DFT results

compound  symmetry  theory  result
YTaGe  P4/nmm  r2SCAN  unit cell volume (Z = 2) 126.6 Å³
Bi₅Sb₃Te₁₂  Pm  PET-OMAD-S (machine-learned potential)  cell volume (Z = 1) 656.2 Å³
BaMo2O6  Pnma  r2SCAN  volume of the conventional unit cell (72 atoms) 941.8 Å³
B-Ta₂O₅  C2/c  HSE06  unit cell volume (Z = 4) 336.5 Å³
Nb₃Ru  Fm-3m  PBEsol  conventional cell volume 260.1 Å³; number of atoms in the cell 16
Y3Mg2Os  Cmmm  r2SCAN  unit-cell volume 596.9 Å³; number of formula units Z 4
C₃H₃BrN₂Se₃  P2₁/m  r2SCAN+rVV10  unit cell volume (24 atoms) 412.8 Å³; volume per atom 17.20 Å³
Ba₅P₉  Fdd2  r2SCAN+rVV10  unit cell volume (112 atoms) 3052 Å³